{"formula": "TaHfMoS6", "sg": "P3m1", "xc": "rVV10", "lowest optical phonon at the zone centre (negative if imaginary) [cm⁻¹]": 17.34}
{"formula": "gamma-trisilicon tetranitride", "case": "+2% biaxial strain in the (111) plane", "xc": "DFT-HSE06", "lowest optical phonon at the zone centre (negative if imaginary) [cm⁻¹]": 309.4}
{"formula": "Ir2RhCu", "sg": "Pmm2", "xc": "PET-OMat-S (machine-learned potential)", "lowest optical phonon at the zone centre (negative if imaginary) [cm⁻¹]": 115.6}
{"formula": "Ru4CuAl5", "sg": "P4/mmm", "xc": "MACE-MPA-0 (machine-learned potential)", "lowest optical phonon at the zone centre (negative if imaginary) [cm⁻¹]": 74.47}
{"formula": "KTlS5", "sg": "Cm", "xc": "DFT (LDA)", "lowest optical phonon at the zone centre (negative if imaginary) [cm⁻¹]": 45.06}
{"formula": "Sr2AgO2I", "sg": "R-3m", "xc": "PET-MAD-S 1.6 (machine-learned potential)", "lowest optical phonon at the zone centre (negative if imaginary) [cm⁻¹]": 52.91, "mean lattice thermal conductivity at 300 K [W/(m K)]": 4.389, "lattice thermal conductivity across the c axis at 300 K [W/(m K)]": 4.709, "lattice thermal conductivity along the c axis at 300 K [W/(m K)]": 3.749, "mean lattice thermal conductivity at 300 K with a single isotope of each element [W/(m K)]": 4.412}
{"formula": "InGaS2", "sg": "Pmn2_1", "case": "-0.8% uniaxial strain along [010]", "xc": "DFT-PBEsol", "remark": "doubtful: it relaxed to a cell whose proportions differ from the given one's by over 8%", "lowest optical phonon at the zone centre (negative if imaginary) [cm⁻¹]": 50.60, "mean lattice thermal conductivity at 300 K [W/(m K)]": 4.955, "mean lattice thermal conductivity at 300 K with a single isotope of each element [W/(m K)]": 4.987}
{"formula": "plumbic oxide", "sg": "Pnnm", "case": "at 4.5 GPa", "xc": "DFT (LDA)", "lowest optical phonon at the zone centre (negative if imaginary) [cm⁻¹]": 95.35}
{"formula": "Bi2ZrO5", "sg": "Cmc2_1", "xc": "DFT-PBEsol", "lowest optical phonon at the zone centre (negative if imaginary) [cm⁻¹]": 61.60, "mean electronic relative permittivity": 5.386, "long-wavelength refractive index (mean over directions)": 2.321}
{"formula": "caesium tetrachlorozincate", "sg": "I4/mmm", "xc": "PBEsol+D3", "lowest optical phonon at the zone centre (negative if imaginary) [cm⁻¹]": 49.84}
{"formula": "PbCd3TeSSe2", "sg": "Cm", "xc": "MACE-MPA-0 (machine-learned potential)", "lowest optical phonon at the zone centre (negative if imaginary) [cm⁻¹]": 36.04}
{"formula": "PdPtSi2", "sg": "Pmc2_1", "xc": "DFT-PBEsol", "lowest optical phonon at the zone centre (negative if imaginary) [cm⁻¹]": 55.11}